Al3O4F (Cc) was studied in r2SCAN meta-GGA, where its average phonon frequency of the Al atoms equals 436 1/cm, its average phonon frequency of the O atoms equals 543 1/cm and its average phonon frequency of the F atoms equals 343 1/cm.

WOBr4 (I4) was studied in r2SCAN+rVV10, where its average phonon frequency of the W atoms equals 160 1/cm, its average phonon frequency of the O atoms equals 491 1/cm and its average phonon frequency of the Br atoms equals 120 1/cm.

Rb5CuO2Te (P4/mmm) was studied in r2SCAN+rVV10, where its average phonon frequency of the Rb atoms equals 74 1/cm, its average phonon frequency of the Cu atoms equals 174 1/cm, its average phonon frequency of the O atoms equals 328 1/cm and its average phonon frequency of the Te atoms equals 68 1/cm.

Within r2SCAN+U, MnSc2SnO6 (R3) is found to have an average phonon frequency of the Mn atoms of 185 1/cm, an average phonon frequency of the Sc atoms of 282 1/cm, an average phonon frequency of the Sn atoms of 206 1/cm and an average phonon frequency of the O atoms of 426 1/cm.

ZrCoP (Pnma) was studied in r2SCAN meta-GGA, where its average phonon frequency of the Zr atoms equals 197 1/cm, its average phonon frequency of the Co atoms equals 204 1/cm and its average phonon frequency of the P atoms equals 336 1/cm.

wurtzite CdS (P63mc) was studied in r2SCAN+rVV10, where its average phonon frequency of the Cd atoms equals 100 1/cm and its average phonon frequency of the S atoms equals 251 1/cm.

Within r2SCAN meta-GGA, MgHg2 (I4/mmm) is found to have an average phonon frequency of the Mg atoms of 152 1/cm and an average phonon frequency of the Hg atoms of 59 1/cm.

Zn3V2O8 (Cmce) was studied in r2SCAN meta-GGA, where its average phonon frequency of the Zn atoms equals 167 1/cm, its average phonon frequency of the V atoms equals 411 1/cm and its average phonon frequency of the O atoms equals 437 1/cm.

Ba2Ti6O13 (C2/m) was studied in r2SCAN+U, where its average phonon frequency of the Ba atoms equals 93 1/cm, its average phonon frequency of the Ti atoms equals 307 1/cm and its average phonon frequency of the O atoms equals 414 1/cm.

Within r2SCAN+rVV10, Pt(SO4)2 (C2/m) is found to have an average phonon frequency of the Pt atoms of 184 1/cm, an average phonon frequency of the S atoms of 651 1/cm and an average phonon frequency of the O atoms of 530 1/cm.

Sr6TeSe3S2 (C2/m) was studied in r2SCAN+rVV10, where its average phonon frequency of the Sr atoms equals 116 1/cm, its average phonon frequency of the Te atoms equals 106 1/cm, its average phonon frequency of the Se atoms equals 122 1/cm and its average phonon frequency of the S atoms equals 183 1/cm.

Within r2SCAN+rVV10, Cu3P2S8 (P-3m1) is found to have an average phonon frequency of the Cu atoms of 131 1/cm, an average phonon frequency of the P atoms of 392 1/cm and an average phonon frequency of the S atoms of 245 1/cm.

Within r2SCAN meta-GGA, Mg(IO3)2 (P21) is found to have an average phonon frequency of the Mg atoms of 305 1/cm, an average phonon frequency of the I atoms of 199 1/cm and an average phonon frequency of the O atoms of 420 1/cm.

Within r2SCAN meta-GGA, TlSc3(BO3)4 (R32) is found to have an average phonon frequency of the Tl atoms of 90 1/cm, an average phonon frequency of the Sc atoms of 286 1/cm, an average phonon frequency of the B atoms of 889 1/cm and an average phonon frequency of the O atoms of 491 1/cm.

C15 MgCu2 was studied in r2SCAN meta-GGA, where its average phonon frequency of the Mg atoms equals 210 1/cm and its average phonon frequency of the Cu atoms equals 160 1/cm.

Within r2SCAN+rVV10, SrThBr6 (Pmma) is found to have an average phonon frequency of the Sr atoms of 107 1/cm, an average phonon frequency of the Th atoms of 89 1/cm and an average phonon frequency of the Br atoms of 111 1/cm.

Within r2SCAN meta-GGA, Heusler Co2HfSn (Fm-3m) is found to have an average phonon frequency of the Co atoms of 187 1/cm, an average phonon frequency of the Hf atoms of 134 1/cm and an average phonon frequency of the Sn atoms of 156 1/cm.

EuBi2S4 (Pnma) was studied in r2SCAN meta-GGA, where its average phonon frequency of the Eu atoms equals 78 1/cm, its average phonon frequency of the Bi atoms equals 71 1/cm and its average phonon frequency of the S atoms equals 192 1/cm.

HfPdGa (P-62c) was studied in r2SCAN meta-GGA, where its average phonon frequency of the Hf atoms equals 107 1/cm, its average phonon frequency of the Pd atoms equals 143 1/cm and its average phonon frequency of the Ga atoms equals 162 1/cm.

SnSi2O6 (C2/c) was studied in r2SCAN meta-GGA, where its average phonon frequency of the Sn atoms equals 212 1/cm, its average phonon frequency of the Si atoms equals 594 1/cm and its average phonon frequency of the O atoms equals 525 1/cm.

Dy2TiO5 (Pnma) was studied in r2SCAN meta-GGA, where its average phonon frequency of the Dy atoms equals 137 1/cm, its average phonon frequency of the Ti atoms equals 372 1/cm and its average phonon frequency of the O atoms equals 433 1/cm.

Within r2SCAN meta-GGA, BiBO3 (P21/c) is found to have an average phonon frequency of the Bi atoms of 105 1/cm, an average phonon frequency of the B atoms of 882 1/cm and an average phonon frequency of the O atoms of 458 1/cm.

Within r2SCAN+U, Zn2V3O8 (C2/m) is found to have an average phonon frequency of the Zn atoms of 167 1/cm, an average phonon frequency of the V atoms of 293 1/cm and an average phonon frequency of the O atoms of 451 1/cm.

Within r2SCAN meta-GGA, FeSi-type RuSi (P213) is found to have an average phonon frequency of the Ru atoms of 212 1/cm and an average phonon frequency of the Si atoms of 329 1/cm.